Formula & Symmetry & System & Method & Remark & Result \\
\hline
Cd$_3$Zn$_2$SeTe$_4$ & I$\bar{4}$m2, tetragonal & - & MACE-MPA-0 (machine-learned potential) & - & elastic constant C44 20.70 GPa; Poisson's ratio (Hill average) 0.333; longitudinal speed of sound in a polycrystal 3.347 km/s; transverse speed of sound in a polycrystal 1.674 km/s; elastic Debye temperature 175.3 K \\
RbSn$_4$S$_8$ (rubidium tin sulfide) & C2/m, monoclinic & - & r2SCAN+rVV10 & - & mean on site force constant (Rb) 23 N/m; mean on site force constant (Sn) 158 N/m; mean on site force constant (S) 102 N/m \\
intermetallic La$_6$RhIr$_2$Pd & R3, rhombohedral & - & r2SCAN & - & mean Bader charge (La) 1.21 e; mean Bader charge (Rh) -1.74 e; mean Bader charge (Ir) -1.99 e; mean Bader charge (Pd) -1.52 e \\
Rb3CeF8 & I4/mmm & - & r2SCAN & - & energy of formation -3.17 eV per atom \\
CdSiP$_2$ (cadmium silicon phosphide) & I$\bar{4}$2d, tetragonal & P-on-Si antisite, at the allowed chemical potentials that minimize its formation energy & r2SCAN with HSE06 band edges & - & formation energy with Fermi level in mid gap 0.75 eV \\
tetragonal NiSi$_3$P$_4$(102)/α-AlAsO$_4$(01$\bar{1}$2) & - & - & r2SCAN+rVV10 with HSE06 band edges & - & valence offset (film less substrate) 3.70 eV; conduction offset (film less substrate) -1.62 eV \\
Rb$_2$PdF$_6$ (rubidium palladium fluoride) & Fm$\bar{3}$m, cubic & H at an interstitial site & r2SCAN with HSE06 band edges & - & unpaired electrons (charge +1) 0.00; unpaired electrons (charge 0) 1; unpaired electrons (charge -1) 2 \\
Ga$_3$Ge (gallium germanide) & Pm$\bar{3}$m, cubic & - & r2SCAN & - & interband ε2 (3 eV) 6.9; interband ε2 (5 eV) 1.3 \\
fluorite-type NiSi$_2$(110)/monoclinic V$_2$Se$_9$(110) interface & - & - & r2SCAN+rVV10 & this method failed a lab check: work of separation & work of separation 1.14 J/m² \\
intermetallic Ti$_2$MnBe & Fm$\bar{3}$m, cubic & - & r2SCAN & - & net moment 0.00 μB per atom \\
AgAlSiO$_4$ & I$\bar{4}$, tetragonal & - & PET-MAD-S 1.6+D3(BJ) (machine-learned potential) & - & elastic constant C44 37.16 GPa; Poisson's ratio (Hill average) 0.321; longitudinal speed of sound in a polycrystal 5.538 km/s; transverse speed of sound in a polycrystal 2.843 km/s; elastic Debye temperature 400.5 K \\
intermetallic Au$_3$In$_2$Ga & Cmcm, orthorhombic & - & r2SCAN & - & shear modulus 18 GPa; Young's modulus 51 GPa \\
B$_2$PSb & R3m, rhombohedral & - & SevenNet-l3i5+D3(BJ) (machine-learned potential) & - & volume 14.3 Å³ per atom \\
intermetallic Ca$_4$Zn & P$\bar{4}$2$_1$c, tetragonal & - & r2SCAN & - & resistivity times mean free path along worst axis 24.3 ×10⁻¹⁶ Ω m² \\
C$_{16}$H$_{10}$AgClN$_4$O$_6$ & P$\bar{1}$, triclinic & - & r2SCAN+rVV10 & - & mean Bader basin volume (Ag) 22.6 Å³; mean Bader basin volume (C) 10.0 Å³; mean Bader basin volume (O) 16.7 Å³; mean Bader basin volume (N) 16.9 Å³; mean Bader basin volume (H) 5.0 Å³; mean Bader basin volume (Cl) 5.5 Å³ \\
In–Al–Si–O glass (23.2 at.% In, 13 at.% Al, 3.1 at.% Si and 60.6 at.% O) & - & - & r2SCAN+rVV10 & a learned potential made the glass & density 5.49 g/cm³ \\
Ag2MoO2F4 & C2/m & - & r2SCAN+rVV10 & - & energy of formation -1.78 eV per atom \\
FeNb$_2$S$_6$ (iron niobium sulfide) & Cm, monoclinic & under uniaxial strain of -1.6% in the [010] direction & DSH & - & computed band gap 1.68 eV \\
intermetallic Ca$_3$MgIn$_2$ & Cmmm, orthorhombic & - & r2SCAN & - & wavelength (dip in reflectance) 700 nm; reflectance (dip in reflectance) 54 % \\
K$_2$NbI$_8$ (potassium niobium iodide) & C2/m, monoclinic & - & r2SCAN+rVV10 & - & energy of formation -0.80 eV per atom \\
intermetallic PdPtCu$_5$ & Cm, monoclinic & - & r2SCAN & - & computed band gap 0.00 eV \\
Hg$_3$ZrSe$_2$Cl$_6$ & P2$_1$/c, monoclinic & - & r2SCAN+rVV10 shifted to the HSE06 gap & - & onset of direct absorption at 1 per μm 4.06 eV; computed onset above band gap 0.24 eV; onset of direct absorption at 10 per μm 4.23 eV; direct absorption at 589 nm 0.00 per μm; efficiency of an ideal solar cell 0.5 μm thick by direct absorption 0.0 % \\
Ti$_2$CoPtSi$_2$ (titanium cobalt platinum silicide) & R3m, rhombohedral & using the Ti$_2$CoNiSi$_2$ cell parameters & r2SCAN & - & density of states within about 0.2 eV of the Fermi level 0.487 states/eV per atom \\
Hf–Zr–O glass (27.7 at.% Hf, 5.7 at.% Zr and 66.7 at.% O) & - & - & r2SCAN+rVV10 & a learned potential made the glass & Cahill-Pohl minimum thermal conductivity at 300 K 0.93 W/(m K); Cahill-Pohl minimum thermal conductivity at high temperature 1.0 W/(m K); longitudinal speed of sound 4.88 km/s; transverse speed of sound 2.54 km/s \\
Fm-3m Ag(111) on Pnma LaFeO3(110), fit 3 & - & - & r2SCAN+rVV10 & - & shortest distance across 2.34 Å; interface dipole 0.941 eV \\
SiBr$_2$Cl$_2$ (dibromodichlorosilane) & C2/c, monoclinic & - & r2SCAN+rVV10 & - & volume 30.4 Å³ per atom \\
In$_4$PAsSb$_2$ & I$\bar{4}$2m, tetragonal & neutral vacancy on the Sb sublattice, 32-atom cell, μ$_i$ = μ$_i$(pure element) & BEEF-vdW & doubtful: it includes the strain energy of another functional's geometry & defect formation energy 1.52 eV \\
BaCaGa2 & Cmcm & - & r2SCAN & - & states at the Fermi level per eV per atom of its element (Ba 5d) 0.41; states at the Fermi level per eV per atom of its element (Ca 3d) 0.16; states at the Fermi level per eV per atom of its element (Ga 4s) 0.002; states at the Fermi level per eV per atom of its element (Ga 4p) 0.16 \\
intermetallic Pd$_5$Bi$_4$ & I4/m, tetragonal & - & r2SCAN & - & resistivity times mean free path along worst axis 21.1 ×10⁻¹⁶ Ω m² \\
SrMg2CrN4 & Pmn21 & - & r2SCAN & - & energy above hull 43 meV/atom; cohesive energy 4.39 eV/atom; density 3.72 g/cm³ \\
Mg4NiO5 & C2/m & at 300 K & r2SCAN+U & - & lattice thermal conductivity 25 W/(m K); isotopically pure lattice thermal conductivity 27 W/(m K); lattice thermal conductivity in 100 nm grains 14 W/(m K); lattice thermal diffusivity 7.5 mm²/s; isochoric heat capacity 3.35 MJ/(m³ K); heat capacity weighted anharmonic linewidth percent of frequency 0.85 \\
Y$_2$SCl$_2$ & R$\bar{3}$m, rhombohedral & - & r2SCAN+D4 & - & bulk modulus 31 GPa \\